Simulation summary

crystal; symmetry; functional; S_vib(50 K) [J/(mol K)]; S_vib(100 K) [J/(mol K)]; S_vib(200 K) [J/(mol K)]; S_vib(298 K) [J/(mol K)]; S_vib(600 K) [J/(mol K)]; S_vib(1000 K) [J/(mol K)]; experimental value
Sr3Ga3Ge2NbO14; P321; r2SCAN meta-GGA; 37; 133; 327; 483; 826; 1104; -
CaPd3In2; P6_3/mmc; r2SCAN meta-GGA; 33.6; 96.0; 185.4; 242.4; 345.0; 421.2; -
Gd3ScO6; Cmc2_1; r2SCAN meta-GGA; 17; 59; 149; 223; 379; 502; -
MgB12C2; C2/c; r2SCAN meta-GGA; 0; 8; 38; 87; 248; 411; -
tetragonal SiS2; -; r2SCAN meta-GGA; 5.4; 19.5; 46.8; 69.0; 115.5; 152.4; SiS2 (Ibam): standard entropy 80.3 J/(mol K) (298 K)
TlV5S8; Cm; r2SCAN meta-GGA; 42; 118; 272; 389; 619; 794; -
Zn3Fe8GaO16; Pm; r2SCAN+U; 22; 104; 319; 512; 938; 1280; -
M-type LuTaO4; C2/c; r2SCAN meta-GGA; 9.0; 33.0; 81.6; 122.4; 211.2; 283.8; -